Simulation summary

Task: estimate the r2SCAN result for CsIrO<sub>6</sub>W (Imma, no. 74).
Answer: conventional cell volume 535.0 Å³, number of atoms in the cell 36 and volume per atom 14.86 Å³